r2SCAN gives Zr3Al3Si2 (P-62m) a plasma energy ħω_p of 2.22 eV, a vF,rms of 2.70 ×10⁵ m/s, a ρ·λ of 30.2 ×10⁻¹⁶ Ω m², a ħω_p,min of 1.44 eV, a Drude plasma energy (maximum over directions) of 2.51 eV and a resistivity × MFP along the best axis of 23.4 ×10⁻¹⁶ Ω m².
r2SCAN+rVV10 predicts that IrNb9S20 (P-1) has a plasma energy ħω_p of 1.77 eV, a vF,rms of 2.68 ×10⁵ m/s, a ρ·λ of 46.7 ×10⁻¹⁶ Ω m², a ħω_p,min of 0.71 eV, a Drude plasma energy (maximum over directions) of 2.65 eV and a resistivity × MFP along the best axis of 23.7 ×10⁻¹⁶ Ω m².
r2SCAN predicts that Ca2Pt2In (C2/c) has a plasma energy ħω_p of 2.77 eV, a vF,rms of 4.56 ×10⁵ m/s, a ρ·λ of 33.0 ×10⁻¹⁶ Ω m², a ħω_p,min of 2.38 eV, a Drude plasma energy (maximum over directions) of 3.35 eV and a resistivity × MFP along the best axis of 26.9 ×10⁻¹⁶ Ω m².
r2SCAN predicts that YScAu (Pnma) has a plasma energy ħω_p of 2.04 eV, a vF,rms of 2.68 ×10⁵ m/s, a ρ·λ of 36.2 ×10⁻¹⁶ Ω m², a ħω_p,min of 1.72 eV, a Drude plasma energy (maximum over directions) of 2.38 eV and a resistivity × MFP along the best axis of 31.6 ×10⁻¹⁶ Ω m².
r2SCAN+U predicts that Ba2Ti2O5 (Imma) has a plasma energy ħω_p of 0.76 eV, a vF,rms of 2.21 ×10⁵ m/s, a ρ·λ of 205 ×10⁻¹⁶ Ω m², a ħω_p,min of 0.36 eV, a Drude plasma energy (maximum over directions) of 0.92 eV and a resistivity × MFP along the best axis of 148 ×10⁻¹⁶ Ω m².
r2SCAN predicts that Mg4GaSn2 (P1) has a plasma energy ħω_p of 3.32 eV, a vF,rms of 5.68 ×10⁵ m/s, a ρ·λ of 27.5 ×10⁻¹⁶ Ω m², a ħω_p,min of 2.58 eV, a Drude plasma energy (maximum over directions) of 3.70 eV and a resistivity × MFP along the best axis of 23.3 ×10⁻¹⁶ Ω m².
r2SCAN predicts that Ca3Zn2Si3 (Cmcm) has a plasma energy ħω_p of 2.52 eV, a vF,rms of 4.11 ×10⁵ m/s, a ρ·λ of 36.4 ×10⁻¹⁶ Ω m², a ħω_p,min of 1.60 eV, a Drude plasma energy (maximum over directions) of 3.29 eV and a resistivity × MFP along the best axis of 26.0 ×10⁻¹⁶ Ω m².
r2SCAN gives SrCu3Al2 (Cmcm) a plasma energy ħω_p of 3.77 eV, a vF,rms of 4.85 ×10⁵ m/s, a ρ·λ of 18.5 ×10⁻¹⁶ Ω m², a ħω_p,min of 3.42 eV, a Drude plasma energy (maximum over directions) of 4.05 eV and a resistivity × MFP along the best axis of 16.2 ×10⁻¹⁶ Ω m².